Formula  Symmetry  Method  Remark  Result
GaNiO3  R-3  PET-OMat-S (machine-learned potential)  not the ground state  unit cell volume (hexagonal axes) 297.5 Å³; number of atoms in the cell 30
Ge  Cmmm  PBEsol  doubtful  volume of the conventional unit cell (2 atoms) 36.77 Å³; volume per atom 18.39 Å³
LiBa2LaBe2(CO3)6  C2  r2SCAN  -  unit-cell volume 725.4 Å³; number of atoms in the cell 60; volume per atom 12.09 Å³
Ba2ZnAg3Sn4  P-4m2  BEEF-vdW  -  unit-cell volume (10 atoms) 280.5 Å³
ScRh2PdB  Pmma  r2SCAN  -  cell volume (Z = 2) 139.7 Å³
Sc4PdNi3  R-3m  r2SCAN  -  unit cell volume (hexagonal axes, 24 atoms) 390.0 Å³
Ni6MoSi6  P6/mmm  r2SCAN  -  unit cell volume 150.5 Å³; number of formula units Z 1
TiTa3BeB  Aem2  r2SCAN  -  unit cell volume (24 atoms) 333.6 Å³; volume per atom 13.90 Å³
VMoSi4C6  P3m1  PBEsol  -  cell volume V (12 atoms) 130.5 Å³
orthorhombic calcium titanium trioxide  Pnma  HSE06  -  unit-cell volume (Z = 4) 221.5 Å³; volume per atom 11.07 Å³
Ti  Im-3m  optB88-vdW  -  volume of the unit cell 33.91 Å³; number of atoms in the cell 2; volume per atom 16.96 Å³
Cd2Si2P3Sb  C2  PBEsol  -  unit cell volume 365.5 Å³; number of formula units Z 2
TaGe  I41md  PBE  -  unit-cell volume (Z = 4) 144.9 Å³
Nb5Mo  P4/mmm  AM05  -  cell volume V (Z = 1) 101.8 Å³
BaSiF6 (barium fluosilicate)  Fm-3m  optB88-vdW  -  unit cell volume 649.1 Å³; number of formula units Z 4
ScSb3Se3Te3  Cm  PBE+D3(BJ)  -  conventional cell volume 569.3 Å³; number of formula units Z 2